Simulation summary

We ran r2SCAN+rVV10 on wurtzite MgTe [P6_3mc] and found that its conventional cell volume (Z = 2) is 133.7 Å³. When Ba5Au2O2 [C2/m] is calculated with r2SCAN+rVV10, the unit cell volume is 555.5 Å³ and the number of atoms in the cell is 18. When NaP2BiSe6 [P2_1] is calculated with PBE, the volume of the conventional unit cell is 536.4 Å³ and the number of atoms in the cell is 20. We ran r2SCAN on Na3Cr2H9 [P-3m1] and found that its volume of the unit cell is 146.4 Å³, its number of atoms in the cell is 14 and its volume per atom is 10.46 Å³. We ran HISS on Sr2WCO6 [P-1] and found that its volume of the unit cell is 118.4 Å³ and its number of atoms in the cell is 10. We ran LDA on W3MoRu2 [Cmmm] and found that its volume of the conventional unit cell (12 atoms) is 177.3 Å³. We ran r2SCAN+rVV10 on Cs2NbBrCl6 [P-1] and found that its unit cell volume (Z = 1) is 332.1 Å³. We ran PBEsol on ordered Zn0.5Hg0.5S [P3m1] and found that its conventional cell volume (4 atoms) is 88.91 Å³. When TaW4C5 [Amm2] is calculated with r2SCAN+rVV10, the cell volume V (Z = 2) is 211.2 Å³ and the volume per atom is 10.56 Å³. We ran r2SCAN on Cr2Pd4Au3 [C2/m] and found that its cell volume is 283.1 Å³, its number of atoms in the cell is 18 and its volume per atom is 15.73 Å³. We ran PBEsol on FeB-type TiSi and found that its unit-cell volume (8 atoms) is 116.7 Å³. We ran r2SCAN+rVV10 on ScCoNi3As4 [P2_1/m] and found that its unit cell volume (Z = 2) is 263.0 Å³. When KVOF4 [P2_1/c] is calculated with r2SCAN, the unit-cell volume (Z = 4) is 403.5 Å³ and the volume per atom is 14.41 Å³. When BeCdGeS3O [P1] is calculated with PBEsol, the unit cell volume (Z = 1) is 128.4 Å³. We ran r2SCAN+rVV10 on CaYPS [R3m] and found that its cell volume V (hexagonal axes) is 277.2 Å³ and its number of formula units Z is 3. When In5AlP6 [Pm] is calculated with PET-MAD-S 1.6+D3(BJ) (machine-learned potential), the unit cell volume (12 atoms) is 293.0 Å³. We ran PBE on MgPbS2 [R3m] and found that its volume of the unit cell (hexagonal axes) is 345.4 Å³, its number of atoms in the cell is 12 and its volume per atom is 28.78 Å³. When SrHBr2 [Pm] is calculated with PET-OMAD-S+D3(BJ) (machine-learned potential), the unit cell volume (Z = 2) is 191.7 Å³. We ran PBE on Pt2In [P6_3/mmc] and found that its unit cell volume (Z = 2) is 104.3 Å³ and its volume per atom is 17.38 Å³. When NiZn5 [R32] is calculated with r2SCAN+rVV10, the unit cell volume (hexagonal axes) is 231.1 Å³ and the number of formula units Z is 3. When KO2 [Immm] is calculated with HSE06, the cell volume is 106.7 Å³ and the number of formula units Z is 2. We ran MACE-MPA-0+D3(BJ) (machine-learned potential) on SrCa5Ga4P8 [C2] and found that its unit cell volume is 795.8 Å³ and its number of formula units Z is 2. When PdAuSn4Sb4 [C222] is calculated with PBEsol, the unit cell volume is 494.3 Å³ and the number of formula units Z is 2. We ran r2SCAN+rVV10 on Li4Ca4Sb3As [Pmn2_1] and found that its unit cell volume is 558.5 Å³ and its number of atoms in the cell is 24. When La2NiZn3Ga4 [P-4m2] is calculated with r2SCAN, the unit cell volume is 189.8 Å³ and the number of atoms in the cell is 10. When K2Mg(CO3)2 [Cm] is calculated with r2SCAN, the cell volume V is 288.0 Å³ and the number of formula units Z is 2. We ran r2SCAN on Ba2Y2O5 [C2/m] and found that its unit cell volume is 312.7 Å³ and its number of formula units Z is 2. When La3Au2Zn [P4/mmm] is calculated with r2SCAN+SOC, the volume of the unit cell (6 atoms) is 159.4 Å³. When Bi2CuSe3Cl [P2_1/m] is calculated with r2SCAN+rVV10, the unit-cell volume is 352.2 Å³, the number of formula units Z is 2 and the volume per atom is 25.16 Å³. We ran r2SCAN on Mg3RuPd2In2Ge [Amm2] and found that its unit cell volume (18 atoms) is 317.6 Å³. We ran r2SCAN+rVV10 on RbSc2HTe2 [P4/mmm] and found that its volume of the conventional unit cell (Z = 1) is 159.5 Å³. We ran PBEsol on MoNiAs [P-62m] and found that its cell volume is 118.5 Å³ and its number of atoms in the cell is 9.